Simulation summary

crystal & symmetry & method & result \\
\hline
CaMg$_{5}$Pt$_{6}$ & Cmmm & DFT (PBEsol) & volume of the unit cell 385.6 Å³; number of formula units Z 2; volume per atom 16.07 Å³ \\
Sn$_{3}$PbGe$_{4}$Si$_{4}$ & Cm & r2SCAN meta-GGA & volume of the unit cell (24 atoms) 621.1 Å³; volume per atom 25.88 Å³ \\
Ag$_{2}$SnS$_{2}$Te & Cmc2$_{1}$ & MACE-MPA-0 (machine-learned potential) & volume of the unit cell 669.9 Å³; number of formula units Z 4; volume per atom 27.91 Å³ \\
GeV2Se5 & P-1 & r2SCAN+rVV10 & volume of the unit cell (Z = 4) 716.2 Å³; volume per atom 22.38 Å³ \\
MoAg & Pm$\bar{3}$m & DFT-LDA & volume of the unit cell 31.39 Å³; number of formula units Z 1 \\
CrAu$_{4}$ & I4/m & r2SCAN meta-GGA & volume of the unit cell (Z = 2) 170.6 Å³ \\
YPd$_{2}$Sn$_{2}$ & P4/nmm & PET-OMat-S (machine-learned potential) & volume of the unit cell 220.0 Å³; number of atoms in the cell 10; volume per atom 22.00 Å³ \\
Se$_{3}$Cl$_{2}$ & P2$_{1}$/c & SevenNet-l3i5+D3(BJ) (machine-learned potential) & volume of the unit cell 496.5 Å³; number of atoms in the cell 20 \\
BaLaAgSe3 & P21/m & PET-MAD-S 1.6 (machine-learned potential) & volume of the unit cell (12 atoms) 363.7 Å³ \\
strontium titanium trioxide & P2$_{1}$/m & r2SCAN meta-GGA & volume of the unit cell (Z = 2) 163.4 Å³ \\
BaB$_{2}$Se$_{4}$ & I4/m & r2SCAN meta-GGA & volume of the unit cell 337.0 Å³; number of atoms in the cell 14; volume per atom 24.07 Å³ \\
Al4GeTe4 & I-4 & r2SCAN+rVV10 & volume of the unit cell (Z = 2) 526.5 Å³; volume per atom 29.25 Å³ \\
AgFeCl$_{6}$ & P2/m & r2SCAN+rVV10 & volume of the unit cell (16 atoms) 377.6 Å³; volume per atom 23.60 Å³ \\
Lu4N2S2Se & C2/m & r2SCAN+D3(BJ) & volume of the unit cell 360.4 Å³; number of atoms in the cell 18; volume per atom 20.02 Å³ \\
GaAlP2 & P3m1 & r2SCAN meta-GGA & volume of the unit cell 81.51 Å³; number of formula units Z 1; volume per atom 20.38 Å³ \\
MgCdZn$_{3}$Se$_{5}$ & R3m & SevenNet-0 (machine-learned potential) & volume of the unit cell (hexagonal axes) 765.8 Å³; number of formula units Z 3; volume per atom 25.52 Å³ \\
RuCuZn$_{2}$ & Pm$\bar{3}$m & DFT (PBEsol) & volume of the unit cell 205.1 Å³; number of atoms in the cell 16 \\
CrB-type NbB & Cmcm & r2SCANh & volume of the unit cell (Z = 4) 90.80 Å³ \\
Sn$_{3}$ZnO$_{4}$ & Cm & rev-vdW-DF2 & volume of the unit cell 531.3 Å³; number of formula units Z 4 \\
HfTi$_{2}$Al$_{4}$ & I4/mmm & TM & volume of the unit cell 234.4 Å³; number of atoms in the cell 14 \\
Al$_2$GaInN$_4$ & P1, No. 1 & r2SCAN meta-GGA & volume of the unit cell 188.8 Å³; number of formula units Z 2 \\
Y6NiGa3Ge2 & P21/m & r2SCAN meta-GGA & volume of the unit cell 552.0 Å³; number of atoms in the cell 24 \\
In$_{2}$BiP & P4mm & DFT (PBEsol) & volume of the unit cell (4 atoms) 102.1 Å³ \\
Cs3BaF5 & Amm2 & r2SCAN meta-GGA & volume of the unit cell 461.2 Å³; number of formula units Z 2 \\
BaAsSi & P$\bar{6}$m2 & PET-OMat-S (machine-learned potential) & volume of the unit cell (3 atoms) 84.27 Å³ \\
strontium sulphate & P2$_{1}$/c & HSE06 hybrid DFT & volume of the unit cell 314.9 Å³; number of atoms in the cell 24 \\
Cu$_{3}$CS$_{4}$ & I$\bar{4}$2m & r2SCAN meta-GGA & volume of the unit cell 245.4 Å³; number of formula units Z 2 \\
C6H6N2OS2 & P21 & rVV10 & volume of the unit cell 381.7 Å³; number of formula units Z 2 \\
W$_{4}$PtGaS$_{8}$ & F$\bar{4}$3m & PET-OMat-S (machine-learned potential) & volume of the unit cell 1039 Å³; number of atoms in the cell 56 \\
Si3Ge & Fmm2 & PET-MAD-S 1.6 (machine-learned potential) & volume of the unit cell (16 atoms) 350.8 Å³ \\
AuAsF$_{4}$ & Cmmm & r2SCAN+D3(BJ) & volume of the unit cell 192.3 Å³; number of atoms in the cell 12 \\
Ga$_{3}$As$_{2}$Sb & I$\bar{4}$m2 & DFT (PBEsol) & volume of the unit cell 297.7 Å³; number of formula units Z 2 \\